Task: estimate the LAK result for C15 ZrMo₂ (Fd3̄m).
Answer: unit cell volume 457.8 Å³ and number of atoms in the cell 24

Task: estimate the r2SCAN+D4 result for Hg₅Se₃Te₂ (Imm2).
Answer: unit cell volume (20 atoms) 628.4 Å³

Task: estimate the r2SCAN+U result for Co₂InAlO₆ (Fdd2).
Answer: unit cell volume 817.6 Å³ and number of atoms in the cell 80

Q: What does r2SCAN+rVV10 give for BaAg₂Te₂ (Pnma)?
A: The unit cell volume (20 atoms) is 593.6 Å³.

Task: estimate the r2SCAN result for HfTaN₃ (C2/m).
Answer: unit cell volume (Z = 4) 278.4 Å³ and volume per atom 13.92 Å³

Task: estimate the r2SCAN result for Rb₂Mn₃Te₄ (Ibam).
Answer: unit cell volume 1223 Å³ and number of atoms in the cell 36

Q: What does PBEsol give for AuAgPb₃ (C2)?
A: The unit cell volume (20 atoms) is 501.6 Å³.

Task: estimate the r2SCAN result for CsZr₄O₄(AsO₄)₃ (P4̄2m).
Answer: unit cell volume 585.6 Å³ and number of atoms in the cell 24

Q: What does LDA give for TiTaIr₂ (P4/mmm)?
A: The unit cell volume (4 atoms) is 59.53 Å³ and the volume per atom is 14.88 Å³.

Q: What does MACE-MPA-0 (machine-learned potential) give for La₃NbO₇ (Pnma)?
A: The unit cell volume is 680.5 Å³ and the number of atoms in the cell is 44.

Q: What does r2SCAN give for V₂In₂C (P3̄m1)?
A: The unit cell volume is 78.45 Å³ and the number of atoms in the cell is 5.

Task: estimate the r2SCAN+rVV10 result for Li₂AmBr₆ (P3̄1m).
Answer: unit cell volume 251.5 Å³ and number of atoms in the cell 9

Task: estimate the MACE-MPA-0 (machine-learned potential) result for Ir₃Zn (P6̄m2).
Answer: unit cell volume 57.49 Å³, number of formula units Z 1 and volume per atom 14.37 Å³

Q: What does r2SCAN give for ScTiRuRh (F-43m)?
A: The unit cell volume (Z = 4) is 246.2 Å³.

Task: estimate the PET-OMat-S (machine-learned potential) result for ReO2 (P42/mnm).
Answer: unit cell volume 66.20 Å³ and number of formula units Z 2

Task: estimate the SCAN+rVV10 result for MgZr₆Sn (P6̄m2).
Answer: unit cell volume 176.9 Å³ and number of formula units Z 1